Within r2SCAN+rVV10, Na2Ru(OH)6 (P-3) is found to have a magnitude of CQ(Ru) of 262 MHz, a maximum ruthenium nuclear quadrupole resonance (NQR) frequency of 78.5 MHz, an electric field gradient (EFG) Vzz at oxygen nuclei of 10.3 ×10²¹ V/m², a ηQ(O) of 0.74, a magnitude of CQ(O) of 6.37 MHz and a maximum oxygen nuclear quadrupole resonance (NQR) frequency of 1.76 MHz. Within r2SCAN, TmTi2Ga4 (I4/mmm) is found to have a heat of formation of -0.60 eV atom⁻¹. Within r2SCAN+U, CuCoCrO4 (P4_122) is found to have a bulk modulus divided by modulus of rigidity of 2.45, a longitudinal elastic wave velocity (vl) of 7.18 km/s, a shear sound velocity of 3.69 km/s, an average sound speed v_avg of 4.14 km/s, a characteristic Debye temperature Θ of 578 K and a lower limit of lattice thermal conductivity of 1.8 W/m-K. Within HISS, Nb5Sn (Cmmm) is found to have a calculated energy band gap of 0.00 eV. amorphous 54.5SnO2·40.8ZnO·4.7Ga2O3 was studied in r2SCAN with HSE06's shift (remark: a learned potential made the glass), where its index of refraction at 633 nm equals 2.056. Within r2SCAN+rVV10, La6SnP2Te3 (C2/m) is found to have a C46 of -9.9 GPa. Within HSE06, tetragonal trithallium lead pentabromide is found to have a calculated energy band gap of 3.50 eV. Zr4Ta2In3N3 (C2/c) was studied in r2SCAN, where its zirconium 4d occupation number per atom equals 2.8, its EF-referenced center of mass of the occupied Zr 4d partial DOS equals -3.02 eV, its tantalum 5d occupation number per atom equals 3.7, its EF-referenced center of mass of the occupied Ta 5d partial DOS equals -3.11 eV, its indium 5s occupation number per atom equals 1.1 and its EF-referenced center of mass of the occupied In 5s partial DOS equals -6.10 eV.